- hexagonal Mo2K3Br9 (space group P63/m, no. 176): r²SCAN+U+rVV10 with independent particles and r²SCAN+U+rVV10's gap, at long wavelengths long-wave birefringence by independent particles 0.018, long-wave refractive index by independent particles 1.96